Calculated properties

BaCa2Y6O12 (P-6) | r2SCAN meta-GGA | ratio of bulk to shear moduli (K/G) 1.94 | P-wave velocity VP 6.46 km s⁻¹ | transverse elastic wave velocity vt 3.57 km s⁻¹ | average acoustic velocity 3.98 km s⁻¹ | θD 486 K | minimum lattice contribution to the thermal conductivity 1.3 W/(m·K)
manganese(III) phosphate (MnPO4) (P-1, No. 2) | r2SCAN+U | energy above the ground-state hull 40 meV atom⁻¹ | density 3.37 g/cm³ [experiment: MnPO4 (purpurite, Pnma): density = 3.4 g/cm³]
CuAlTeS (Cc, No. 9), nitrogen-for-tellurium substitution | HSE06 hybrid DFT | (0/-) charge transition level above the VBM 0.07 eV | (0/-) charge transition level below the CBM 2.41 eV
Ag3MnSc3S8 (R-3m, No. 166) | r2SCAN shifted to the HSE06 gap | long-wavelength refractive index 2.99 | high-frequency dielectric constant ε∞ 8.93 | refractive index n (λ = 589 nm) 3.26 | Δn(λ → ∞) 0.109 | Δn(589 nm) 0.114 | photon energy hν at the 1 per micron onset of direct absorption 0.95 eV
C12H16CaK2N12O16 (C2/m) | HSE06 hybrid DFT | calculated energy band gap 6.19 eV
CuInTeS (R3m) | r2SCAN + spin-orbit coupling (remark: The undoped crystal's own electrons and holes change the coefficient by 10 μV/K or more up to 10²¹ per cm³ at 300 K, up to 10²¹ at 600 K and up to 10²¹ at 900 K, and the second set's often at heavier doping and lower temperature too. Those values, of which some even have their sign reversed, hang on the overlap, and on giving electrons and holes the same relaxation time. r2SCAN can close a real gap. HSE06 gives these bands no gap) | undoped thermopower S at room temperature with relaxation time inversely proportional to the DOS -5 μV/K | undoped thermopower S at 600 K with relaxation time inversely proportional to the DOS -9 μV/K | undoped thermopower S at 900 K with relaxation time inversely proportional to the DOS -12 μV/K
Ba4Ta2O9 (C2/c, No. 15) | r2SCAN meta-GGA | electric field gradient (EFG) Vzz at tantalum nuclei 18.3 ×10²¹ V/m² | η of the EFG at Ta 0.88 | Ta quadrupolar coupling constant CQ (absolute value) 1405 MHz | highest pure quadrupole resonance frequency of tantalum 276 MHz
NaGaAs (C2/m, No. 12), under biaxial strain of -1% in the (001) plane | DFT (PBEsol) | lowest Γ-point phonon frequency excluding acoustic modes (imaginary reported as negative) 76.00 cm-1
Er6Cu2Al (Immm), (112) surface | r2SCAN meta-GGA | workfunction 3.21 eV
WMoTe2Se2 (P-6m2), Nb on Mo's site | r2SCAN+rVV10 with HSE06 band edges | (0/-) charge transition level above the VBM 0.25 eV | (0/-) charge transition level below the CBM 0.81 eV
DyFe2SiC (Cmcm) | r2SCAN meta-GGA (remark: 4f moments left out) | logarithmic derivative of the magnetic moment with respect to volume 1.71 | bulk modulus (K) 143 GPa
B6P (R-3m) | vdW-DF-cx | calculated energy band gap 2.41 eV [experiment: band gap = 3.3 eV (300 K, indirect)]
Pb2HfO4 (P42/mbc, No. 135) | r2SCAN+rVV10 | calculated lowest direct band-gap energy E_dir 2.679 eV
In3Ga4P6As (Imm2, No. 44), silicon-for-phosphorus substitution (site 3 of 6), substitution level 1/12 | r2SCAN meta-GGA | substitutional energy 1.91 eV
Cs2PbCrCl6 (Fm-3m, No. 225), spin-paired calculation | DFT (PBEsol) | volume per atom 27.8 Å³/atom
zinc selenite (ZnSeO3) (Pbca, No. 61), (010) surface plane, O-terminated, with ZnO beneath, from the bulk band edges | HSE06 hybrid DFT | surface ionization potential 7.81 eV
Tl3In2Cl2Br3 (Cm, No. 8), under biaxial strain of +1.2% in the (001) plane | DFT (PBEsol) (remark: without LO-TO splitting) | top zone-centre optical mode 125 cm-1
Fe2CoNiB4 (Amm2), +0.5% biaxial strain in the (010) plane | r2SCAN meta-GGA | near-Fermi-level density of states (DOS, window half-width ≈ 0.2 eV) 0.353 states/eV per atom | spin polarization near the Fermi level 29.41 % | maximum local spin moment 1.275 μ_B
Sc4Rh3Pt (R-3m, No. 166) | r2SCAN meta-GGA | plasma frequency 5.34 eV | r.m.s. Fermi speed 5.79 ×10⁵ m/s | product of resistivity and mean free path 10.9 ×10⁻¹⁶ Ω m² | minimum plasma frequency 5.31 eV | max. plasma freq. 5.36 eV | resistivity × MFP along the best axis 10.9 ×10⁻¹⁶ Ω m²
KLi2(OH)3 (P21/m) | r2SCAN+rVV10 shifted to the HSE06 gap | long-wavelength refractive index 1.54 | high-frequency dielectric constant ε∞ 2.37 | refractive index n (λ = 589 nm) 1.55 | Δn(λ → ∞) 0.035 | Δn(589 nm) 0.035 | Vd 66
CdZn2S3 (Cc, No. 9), pressurized to 8 GPa | DD-r2SCANH | calculated lowest direct band-gap energy E_dir 3.697 eV
Rb4BeO3 (P-1, No. 2) | r2SCAN meta-GGA | splitting of the top two valence bands 0.01 eV
(100) HfFeP surface (Pnma, No. 62), 9.3 Å thick film | r2SCAN meta-GGA | surface energy σ 2.50 J/m2
AlFeB2O6 (R-3, No. 148) | PBEsol+U (remark: not the ground state) | directional harmonic mean hole mass ⟨1/mh*⟩⁻¹ 1.143 mₑ | maximum local spin moment 4.342 μ_B
Pt2GaGe (P21/m, No. 11) | r2SCAN meta-GGA | modulus of rigidity (G) 60.8 GPa | elastic modulus 161 GPa | Poisson's coefficient ν 0.32 | density 13.7 g/cm³ | bulk modulus (K) 144 GPa | Ranganathan–Ostoja-Starzewski anisotropy index 0.82
Cs2Cd2SSe2 (C2/m, No. 12), under biaxial strain of +1% in the (100) plane | SevenNet-0+D3(BJ) (machine-learned potential) (remark: without LO-TO splitting) | top zone-centre optical mode 286 cm-1